VS2 (R3m, #160)
functional: GGA-PBEsol
magnetization M: 0.2 μB per atom

MoCoNi3 (Cm, #8)
functional: HSE
magnetization M: 0.5 μB per atom

NpNi2Si2 (I4/mmm, #139)
functional: HLE17
magnetization M: 0.0 μB per atom

Ba3FeSn2O9 (P-3m1, #164), uniaxial strain ε = -0.8% along [11-20]
functional: GGA-PBEsol
magnetization M: 0.3 μB per atom

Fe2B2O5 (P-1)
functional: vdW-DF-cx
remark: in its own antiferromagnetic order
magnetization M: 0.0 μB per atom

BiNiSe (P2_13, #198)
functional: r2SCAN+rVV10
remark: the magnetic order is undecided
magnetization M: 0.0 μB per atom

SbSiSe4 (C2/c)
functional: r2SCAN+rVV10
magnetization M: 0.0 μB per atom

K3Ag2NpCl9 (P-3m1, #164)
functional: r2SCAN+U
magnetization M: 0.0 μB per atom

TeS2 (P2, #3)
functional: r2SCAN+rVV10
magnetization M: 0.0 μB per atom

Ta2AlCo5 (C222, #21)
functional: DFT-LDA
magnetization M: 0.2 μB per atom

CdPdO3 (Cmcm, #63)
functional: r2SCAN+rVV10
magnetization M: 0.0 μB per atom

Tl2NbBr4Cl2 (C2/m)
functional: r2SCAN+rVV10
magnetization M: 0.0 μB per atom

MnRuIr4 (Pmmm)
functional: r²SCAN
magnetization M: 0.0 μB per atom

CdInPuCl6 (P-31c)
functional: r2SCAN+rVV10
magnetization M: 0.6 μB per atom

LiNd6O4(BO3)3F2 (C2/c, #15)
functional: r²SCAN
remark: 4f moments left out
magnetization M: 0.0 μB per atom

TaVSbTe6 (P3, #143)
functional: r2SCAN+rVV10
remark: the magnetic order is undecided
magnetization M: 0.1 μB per atom

BaLaF5 (C2/c)
functional: r²SCAN
magnetization M: 0.0 μB per atom

Gd5Lu3O12 (I2_12_12_1, #24)
functional: r²SCAN
magnetization M: 0.3 μB per atom

Yb5Co4Si14 (P21/c)
functional: r²SCAN
magnetization M: 0.0 μB per atom

TaMoO (P6_3/mmc, #194)
functional: r²SCAN
magnetization M: 0.0 μB per atom

NbMoO4 (I4_1md, #109)
functional: r2SCANh
magnetization M: 0.0 μB per atom

Cs3PaU2O9 (P-3m1)
functional: r²SCAN
magnetization M: 0.0 μB per atom

FeCo3Pt (P2_1/m, #11), (010) facet, slab thickness = 3.6 Å
functional: EV93
magnetization M: 1.8 μB per atom

Ba4SnAs4 (P42/nmc)
functional: r2SCAN+rVV10
magnetization M: 0.0 μB per atom

CsYCo2Br8 (C2/m, #12)
functional: r2SCAN+U+rVV10
magnetization M: 0.0 μB per atom

Cu3CdTi4O12 (Im-3, #204)
functional: r2SCAN+U
magnetization M: 0.0 μB per atom

Na4Zn3V3O12Cl (R3c, #161)
functional: r²SCAN
magnetization M: 0.0 μB per atom

Rb3CePu2Te6 (C2/m, #12)
functional: r2SCAN+rVV10
magnetization M: 0.0 μB per atom

SrN4 (Pnma)
functional: r²SCAN
magnetization M: 0.0 μB per atom

VNi5Al4 (P4/mmm, #123)
functional: r²SCAN
magnetization M: 0.0 μB per atom

full-Heusler Fe2VGa
functional: r²SCAN
magnetization M: 0.0 μB per atom

Li2CuFeO4 (P2/m, #10)
functional: r2SCAN+U
magnetization M: 0.0 μB per atom